First-principles data

UAsTe [I4/mmm] | SevenNet-l3i5 (machine-learned potential) | formation energy -0.70 eV per atom
orthorhombic GeSc [Pnma, #62] | r2SCAN | reflectance (450 nm) 42 % | reflectance (550 nm) 45 % | reflectance (633 nm) 43 % | reflectance (650 nm) 43 %
orthorhombic Cs₂F₆V [Cmcm, #63] | r²SCAN+U | energy above hull 0.0 meV/atom | density 4.35 g/cm³
monoclinic C₆H₂F₄O₂ [P2₁/c, #14], +1% (010) biaxial strain | MS1 (remark: doubtful) | hole mass (harmonic mean over directions) 8.180 m_e
Nb5MoSb2 [P-4m2], 121Sb Mössbauer spectrum | r2SCAN | isomer shift against InSb (Sb) 3.40 mm/s | quadrupole coupling (Sb) -1.06 mm/s | field gradient Vzz (Sb) 2.42 ×10²¹ V/m² | field gradient's asymmetry (Sb) 0.58
orthorhombic GaRhV₂ [Pmmn, #59] | r²SCAN + SOC | magnetic anisotropy constant 0.70 MJ/m³ | magnetic anisotropy energy 0.12 meV per magnetic atom
tetragonal CaCo₂Zr [P4/mmm, #123], using the CaZrIr₂ cell parameters | HSE12 (remark: doubtful) | lowest optical phonon at the zone centre (negative if imaginary) 132.2 cm⁻¹
orthorhombic CuMg₂O₄Zn [Pmm2, #25] | rVV10 | formation energy -1.88 eV per atom
tetragonal Ni₉Ti₂V [P4/mmm, #123] | r2SCAN | mean Bader charge (Ti) 1.46 e | mean Bader charge (V) 1.14 e | mean Bader charge (Ni) -0.45 e
tetragonal ordered Mg₀.₅Cd₀.₅GeAs₂ [I4̄, #82], germanium on the magnesium site (Ge_Mg) | r²SCAN+rVV10 with HSE06 band edges | zero phonon line (hole capture at charge +1) 0.64 eV | relaxation energy (hole capture at charge +1) 0.23 eV | mean phonon energy (hole capture at charge +1) 21 meV | lower bound on the Huang Rhys factor (hole capture at charge +1) 11.3 | classical barrier to nonradiative capture (hole capture at charge +1) 0.18 eV | emission peak if radiative (hole capture at charge +1) 0.41 eV
monoclinic ordered AgAlTe₀.₅S₁.₅ [C2, #5] | r2SCAN | mean phonon frequency (Ag) 67 cm-1 | mean phonon frequency (Al) 314 cm-1 | mean phonon frequency (Te) 115 cm-1 | mean phonon frequency (S) 253 cm-1
trigonal O₆Ti₂W(101̄0) [P3̄1m, #162], 8.6-Å-thick slab | HSE06 (remark: doubtful: it includes the strain energy of another functional's geometry) | surface energy 1.15 J/m²
tetragonal Al₅AuFe₄ [P4/mmm, #123] | r2SCAN (remark: metallic, and in good metals electrons carry most of the heat) | bulk over shear modulus 1.54 | longitudinal sound speed 5.70 km/s | transverse sound speed 3.36 km/s | mean sound speed 3.72 km/s | Debye temperature 472 K | minimum lattice thermal conductivity 1.3 W/(m K)
BaZnSnF6 [P3] | r2SCAN | electron Frohlich coupling 5.76 | hole Frohlich coupling 11.8 | mean longitudinal polar phonon 37 meV
monoclinic CF₃I₃Sn [C2/m, #12] | HSEsol | computed band gap 2.59 eV
orthorhombic La₁₃Sc₃ [Amm2, #38] | r2SCAN | states at the Fermi level per eV per atom of its element (La 5d) 1.06 | states at the Fermi level per eV per atom of its element (La 4f) 0.13 | states at the Fermi level per eV per atom of its element (Sc 3d) 1.28
hexagonal NiSe₂Zr₆ [P6̄2m, #189] | r2SCAN | plasma frequency 2.97 eV | rms Fermi velocity 3.66 ×10⁵ m/s | resistivity times mean free path 21.7 ×10⁻¹⁶ Ω m² | lowest plasma frequency 1.16 eV | highest plasma frequency 4.88 eV | resistivity times mean free path along best axis 8.14 ×10⁻¹⁶ Ω m²
TaV2Se6 [C2/m] | r²SCAN+rVV10 | net magnetic moment 0.33 μB per atom
triclinic BeH₃Li [P1̄, #2] | r2SCAN | formation energy -0.28 eV per atom
tetragonal MoVW [I4mm, #107] | r2SCAN | absorption of a small sphere in water (400 to 700 nm) 10 μm²/μm³ | absorption of a small sphere in water (700 to 1350 nm) 4.0 μm²/μm³
orthorhombic GaNiV₄ [Cmmm, #65] | HISS | computed band gap 0.00 eV
monoclinic AgIn₃K₂Se₆ [C2/c, #15] | vdW-DF-cx | formation energy -0.71 eV per atom
Ti₅Si₂.₂₅Ga₀.₇₅ [P6₃/mcm, #193], substitutionally disordered alloy | r2SCAN | mean sizes of spin moments in atomic spheres (Ti) 0.09 μB
AgBeCl4 [I-4] | HSE06 | sizes of the largest moments within atomic spheres (Ag) 0.41 μB
BaMn3(CO3)4 [R32] | r²SCAN+U | volume 11.8 Å³ per atom
rhombohedral Ag₂MgSr [R3̄m, #166] | r2SCAN | bulk modulus 37 GPa
hexagonal Hf₂IrTa₃ [P6₃/mmc, #194] | r2SCAN | plasma frequency 3.38 eV | rms Fermi velocity 3.90 ×10⁵ m/s | resistivity times mean free path 17.7 ×10⁻¹⁶ Ω m² | lowest plasma frequency 3.33 eV | highest plasma frequency 3.48 eV | resistivity times mean free path along best axis 15.9 ×10⁻¹⁶ Ω m²
half-Heusler MgNiSb(110), spin polarisation off | r2SCAN | work function 4.26 eV
ScFe4Sb12 [Im-3] | r2SCAN (remark: metallic, and in good metals electrons carry most of the heat) | bulk over shear modulus 1.42 | longitudinal sound speed 4.39 km/s | transverse sound speed 2.64 km/s | mean sound speed 2.92 km/s | Debye temperature 308 K | minimum lattice thermal conductivity 0.67 W/(m K)
orthorhombic Fe₁₀O₂₉Sr₁₀ [Pmmm, #47] | r²SCAN+U | shear modulus 89 GPa | Young's modulus 224 GPa
orthorhombic Li₁₄O₁₄Pb₃Rb₂ [Immm, #71], lead vacancy (V_Pb), 4i site, fractional coordinates 0, 0, 0.23, growth regime where this defect forms most readily | r²SCAN with HSE06 band edges | formation energy with Fermi level at valence band top (charge -3) 12.12 eV | formation energy with Fermi level at valence band top (charge -4) 15.63 eV
orthorhombic NiPt₂Y₂ [Immm, #71] | r2SCAN | states at Fermi level with spin-orbit coupling 0.79 per eV per atom | cohesive energy with spin-orbit coupling 5.58 eV/atom